Ba6MgAg2 (Immm, No. 71) by r²SCAN → density 4.26 g/cm3
amorphous Zr67Y33 by r²SCAN (remark: a learned potential made the glass; some cells are partly ordered) → density 5.71 g/cm3
amorphous Al2O3-HfO2 (molar ratio 62.6:37.4) by r2SCAN+rVV10 (remark: a learned potential made the glass) → density 5.025 g/cm3, elastic modulus 153.275 GPa, average coordination number of the cations 5.004, average bond length 1.899 Å, formation energy -3.347 eV/atom
Ag3AsSe4 (Pmn21, No. 31) by r²SCAN → density 5.86 g/cm3, energy relative to competing phases 24 meV/atom, cohesive energy 2.81 eV/atom
Sn5Te4 (P-3m1, No. 164) by r2SCAN+rVV10 → density 6.52 g/cm3, energy relative to competing phases 20 meV/atom, cohesive energy 3.27 eV/atom, D(EF) 0.07 per eV per atom
amorphous Ge43Se57 by r2SCAN+rVV10 (remark: a learned potential made the glass) → density 4.59 g/cm3
Rb2MoCl6 (R-3m, No. 166) by r2SCAN+U+rVV10 → density 3.27 g/cm3
amorphous Te38Ge30In20As12 by r2SCAN+rVV10 (remark: a learned potential made the glass) → density 5.689 g/cm3, elastic modulus 34.1 GPa, mean coordination number (MCN) 3.36, average bond length 2.736 Å, formation energy -0.0634 eV/atom
NbWC2 (P63/mmc, No. 194) by r²SCAN → density 11.49 g/cm3, cohesive energy 7.67 eV/atom, D(EF) 0.279 per eV per atom
CoFePt2 (I-4m2, No. 119) by r²SCAN (remark: not the ground state) → density 15.26 g/cm3, mean nearest-neighbour distance 2.623 Å, a-axis lattice constant 3.710 Å, cell length c 7.983 Å, average Co-site bond length (12 nearest neighbors) 2.691 Å
Na3BS3 (C2/c, No. 15) by r²SCAN → density 2.04 g/cm3, energy relative to competing phases -64 meV/atom, cohesive energy 3.74 eV/atom
orthorhombic MgSiN2 (Pna21, No. 33), non-spin-polarized by r²SCAN → density 3.15 g/cm3, cohesive energy 5.36 eV/atom; vs lab value: MgSiN2 (Pna21): density 3.12 g/cm³ (X-ray density, X-ray powder diffraction)